When the Pt3Ni/amorphous ZrO2 interface is calculated with r2SCAN with HSE06 band edges (remark: a learned potential made the glass; doubtful), the hole barrier is 2.937 eV.

We ran r2SCAN with hybrid band edges on an amorphous Ba2Ga2O5/4H-SiC stack (remark: a learned potential made the glass) and found that its hole barrier is 1.97 eV.

When the crystalline Zr3Hf/amorphous ZrO2 interface, interfacial oxygen 7 nm⁻² is calculated with r2SCAN with HSE06 band edges (remark: a learned potential made the glass; doubtful), the hole barrier is 4.30 eV.

We ran r2SCAN with HSE06 band edges on largely disordered Tl3Ti on amorphous Al2O3 (remark: a learned potential made the glass; doubtful) and found that its hole barrier is 4.65 eV.

We ran r2SCAN with HSE06 band edges on the Pt3Sr/amorphous Al2O3 interface (remark: a learned potential made the glass; doubtful) and found that its hole barrier is 4.691 eV.

When an amorphous P2Si2O9/GaN stack is calculated with r2SCAN with hybrid band edges (remark: a learned potential made the glass), the hole barrier is 1.776 eV.

We ran r2SCAN with HSE06 band edges on the crystalline NbW/amorphous HfO2 interface, interfacial oxygen 4.5 nm⁻² (remark: a learned potential made the glass; doubtful) and found that its hole barrier is 3.783 eV.

We ran r2SCAN with HSE06 band edges on crystalline Ir on amorphous Al2O3 with 4.5 O/nm² between them (remark: a learned potential made the glass; doubtful) and found that its hole barrier is 2.793 eV.